Crystal; Space group; Case; Method; Computed minimum vertical band gap [eV]
MgNaP; F-43m, no. 216; lattice fixed to that of NaMgAs; AM05; 1.131
Sr2LiNTe; P4/mmm, no. 123; -; MN12-SX; 1.054